Computed values

r²SCAN predicts that NbCoGa (P6₃/mmc) has a mean atomic volume of 14 Å3/atom.

r²SCAN with HSE06 band edges predicts that a Mn substitutional on Mg (Mn(Mg)) in olivine-type Mg₂GeSe₄ (at (0, 0, 0), Wyckoff 4a) has an E_ZPL (electron capture, initial charge +1) of 1.76 eV, a relaxation energy for electron capture in charge state +1 of 0.40 eV, a mean energy of the phonons coupled to electron capture by a center of charge +1 of 24 meV, a Huang–Rhys factor (lower bound) for electron capture in the +1 charge state of 16.7 and a PL band maximum ħω_max for radiative capture of a CBM electron in charge state +1 of 1.36 eV.

r²SCAN shifted to the HSE06 gap with spin–orbit coupling predicts that Ag₂TeBr₆ (R3̄) has a refractive index in the long-wavelength limit of 2.44, a high-frequency dielectric constant ε∞ of 5.93, an index of refraction n for 589 nm light of 2.73, a Δn(λ → ∞) of 0.066, a birefringence (λ = 589 nm) of 0.115 and a direct absorption edge (α = 1 μm⁻¹) of 2.69 eV.

r²SCAN predicts that Ni₁₄IrSn (Amm2) has an average Ni Bader charge of 0.00 e, an average Ir Bader charge of -0.76 e and an average Sn Bader charge of 0.73 e.

r²SCAN predicts that LaPdGa2 (Cmmm) has a ρλ along the worst axis of 44.9 ×10⁻¹⁶ Ω m².

r²SCAN predicts that K2VTe3O12 (R-3m) has a mean atomic volume of 14 Å3/atom.

HSE06 predicts that interstitial N next to interstitial N in diamond cubic Si (Fd-3m) (remark: shallow levels aren't counted) has an equilibrium charge state over the whole gap of 0 e.

r²SCAN gives Ca₂Pd₄AlSi₃ (P4̄m2) a mean atomic volume of 18 Å3/atom.

r²SCAN+rVV10 shifted to the HSE06 gap predicts that CsRb₂AgS₂ (Pnnm) has a direct absorption edge (α = 1 μm⁻¹) of 3.76 eV, a calculated onset energy in excess of the band gap Eg of 0.45 eV, a direct absorption edge (α = 10 μm⁻¹) of 3.96 eV, a direct contribution to the absorption coefficient at 589 nm of 0.00 per μm and an ideal solar cell efficiency for a 0.5 μm thick absorber with direct absorption only of 0.4 %.

HSE06 predicts that MgHfN₂ (I4₁/amd) has a maximum directional lattice thermal conductivity κ_lat at T = 300 K (BTE with HSE06 force constants) of 16.06 W/(m K) and a κL enhancement of the isotopically pure crystal over natural abundance at 300 K in HSE06 of 1.8 %.

r²SCAN+rVV10 with HSE06 band edges predicts that Tm on Cd's site in Rb2CdCl4 (I4/mmm) (in the growth that favours it most) (remark: further charges may be stable) has a formation energy for EF in the middle of the band gap of -0.44 eV.

r²SCAN gives Sc₄Ru₂ZnSn (R3̄m) a D(EF) with spin-orbit interaction of 0.45 per eV per atom.

HSE06 gives ZrTi2O6 (Pbcn) a calculated smallest direct band-gap energy Eg,dir of 4.93 eV, a calculated Eg (with SOC) of 4.89 eV, a mass density of 5.00 g/cc and an energy above the lowest-energy combination of other phases of 15 meV/atom. When it is measured, the density is 4.77 g/cm³ (srilankite).

r²SCAN+U predicts that In₂Cr₂F₇ (Cmmm) has an electronic DOS at the Fermi energy of 0.15 per eV per atom.

r²SCAN gives TaVTi4Ga2 (I4/mmm) (-1% biaxial strain in the (001) plane) a net magnetization of 0.3 μB per atom.

r²SCAN+rVV10 with HSE06 band edges predicts that the CaZrO₃(001)/Sr₂Nb₂O₇(010) heterojunction has a band offset VBM(film) − VBM(substrate) of 0.504 eV and a band offset CBM(film) − CBM(substrate) of 2.08 eV.

r²SCAN+U gives K₂ZnPu₃O₁₂ (P1̄) an E above hull of 132 meV/atom and a mass density of 5.74 g/cc.

evGW0@r²SCAN gives C34H44 (P-1) (at 1.5 GPa) a calculated smallest valence-to-conduction band gap at the same k-point of 3.318 eV.

BEEF-vdW gives Nb₄CdC₂As (P6̄m2) an enthalpy of formation of -0.5 eV atom⁻¹.

r²SCAN+U+rVV10 predicts that EuFe₂Cl₈ (P2/c) has an average electron effective mass of 11.00 mₑ.

r²SCAN gives Mn₃FeCo₄ (P4/mmm) a shear modulus G of 117 GPa and a modulus of elasticity in tension of 295 GPa.

vdW-DF-C09 predicts that FeHgO (C2/m) (magnetic moments reversed on every other (010) plane) has a maximum spin magnetic moment on a single atom of 2.577 Bohr magnetons.

r²SCAN gives SrPd₂Zn₉ (I4₁/amd) a Pd 4d PDOS per atom integrated over occupied states of 9.6, a band center ε_4d − EF of occupied Pd states of -3.41 eV, a Zn 3d PDOS per atom integrated over occupied states of 10 and a band center ε_3d − EF of occupied Zn states of -7.50 eV.

r²SCAN+rVV10 gives RbUOBr₄ (C2/m) a 1L electron affinity of 5.41 eV, a vertical distance between the top and bottom atoms of a layer of 3.81 Å, an interlayer spacing in the crystal of 6.39 Å and a min. interlayer contact length of 3.86 Å.